We ran r²SCAN on ZrFe4Al in #216 and found that its unscreened plasma frequency is 3.16 eV, its root-mean-square Fermi velocity is 2.57 ×10⁵ m/s, its interconnect figure of merit ρλ is 15.1 ×10⁻¹⁶ Ω m² and its current spin polarisation P is 48 %.

When Y8GaP3Se4 in #166 is calculated with r²SCAN, the ε″ (interband, 0.5 eV) is 12, the ε″ (interband, 0.75 eV) is 13, the ε″ (interband, 1 eV) is 13, the ε″ (interband, 1.25 eV) is 9.8, the ε″ (interband, 1.5 eV) is 7.5 and the ε″ (interband, 2 eV) is 4.6.

When Li2SnSTe2 in #156 is calculated with PET-OMAD-S (machine-learned potential), the Hill shear modulus is 13.37 GPa, the E_VRH is 35.86 GPa, the single-crystal elastic constant C11 is 56.02 GPa, the single-crystal elastic constant C12 is 36.55 GPa, the single-crystal elastic constant C13 is 24.51 GPa and the single-crystal elastic constant C33 is 55.88 GPa.

When Y2UPu3N6 in #12 is calculated with r²SCAN, the calculated Eg (direct) is 0.23 eV and the calculated electronic band gap Eg with SOC included is 0.06 eV.

When the Si_Sb defect in BiSnSbO6 in #149 is calculated with r²SCAN with HSE06 band edges (remark: further charges may be stable), the full width at half maximum of the emission band at 300 K for electron capture at charge 0 is 0.71 eV.

We ran MS0 on Fr3KBr2Cl2 in #65 and found that its volume per atom is 45 Å3/atom.

When crystalline Ti3TaN4 deposited on Al2O3, with 7 O/nm² at the interface is calculated with r²SCAN (remark: a learned potential made the glass), the work function of the metal surface exposed by separating the interface is 6.016 eV.

We ran r²SCAN on UCoAs2 in P4/nmm (remark: metallic, and in good metals electrons carry most of the heat) and found that its ratio of bulk to shear moduli (K/G) is 1.60, its P-wave velocity VP is 4.32 km s⁻¹, its sound velocity vT (shear mode) is 2.53 km s⁻¹, its mean sound velocity vm is 2.80 km s⁻¹, its Debye temp. is 318 K and its minimum phonon thermal conductivity is 0.76 W/(m K).

We ran r²SCAN on LiMgAlH6 in R3 and found that its density ρ is 1.28 g/cm³, its decomposition energy (negative if stable) is 29 meV per atom and its crystal binding energy relative to isolated atoms is 2.54 eV atom⁻¹.

We ran r²SCAN on Zn2In3Ga4 in #12 and found that its calculated band-gap energy is 0.0 eV.

When Zr2AlN in #194 is calculated with r²SCAN, the clean-limit London penetration depth (r2SCAN, with any spin-orbit correction) is 57 nm, the clean-limit coherence length (r2SCAN, with any SOC correction) is 1817 nm, the λ × mean-squared phonon energy from r2SCAN (SOC correction included, if any) is 367 meV² and the α²F-weighted log-average phonon energy from r2SCAN, including any correction for SOC is 24.4 meV.

When Rb2BaCu2H6 in #12 is calculated with r²SCAN, the effective mass of electrons along the crystallographic c axis is 0.33 m0, the effective mass of electrons along the crystallographic b axis is 0.60 m0 and the electron effective mass perpendicular to the bc plane is 1.4 m0.

When TaO(AsO4) in #85 is calculated with r²SCAN, the average vibrational frequency of the tantalum atoms is 184 cm-1, the average vibrational frequency of the arsenic atoms is 344 cm-1 and the average vibrational frequency of the oxygen atoms is 477 cm-1.

When Chevrel-phase PuMo6Se8 is calculated with r²SCAN, the EF-referenced center of mass of the occupied Se 4p partial DOS is -3.55 eV.

When BaMgTe2 in Pnma is calculated with HSE, the calculated band-gap energy is 1.9 eV.

When melt-quenched amorphous Si0.182C0.659N0.159:H (12 at.% H, 2.920 g/cc) is calculated with r²SCAN+rVV10 (remark: a learned potential made the glass), the Young's modulus is 349.680 GPa, the average coordination number is 3.516, the average bond length is 1.616 angstrom, the energy of formation ΔEf is 0.131 eV atom⁻¹ and the pressure is 13.004 GPa.